Calculations on rhombohedral Mn$_2$Co$_5$Ir$_{13}$ [R3m] with DFT-r2SCAN yield a conventional cell volume (hexagonal axes, Z = 3) of 805.2 Å³ and a volume per atom of 13.42 Å³. Calculations on aluminum antimonide (AlSb) with optB86b-vdW yield a conventional cell volume of 238.4 Å³, a number of atoms in the cell of 8 and a volume per atom of 29.80 Å³.